According to DFT-r2SCAN, Ca$_{3}$Ag$_{3}$SiP$_{2}$ [P$\bar{6}$2m] has a silver 4d occupation number per atom of 9.8, a DOS-weighted average of E − E$_{F}$ over occupied Ag 4d states of -4.86 eV, a silicon 3p occupation number per atom of 3.8, a DOS-weighted average of E − E$_{F}$ over occupied Si 3p states of -2.23 eV, a phosphorus 3p occupation number per atom of 4.7 and a DOS-weighted average of E − E$_{F}$ over occupied P 3p states of -2.25 eV.